DFT results

Q: What does r2SCAN with HSE06 band edges give for BeCu on AlN(0001) (remark: this method failed its lab check)?
A: The n-type barrier height is 2.73 eV and the p-type barrier height is 2.88 eV.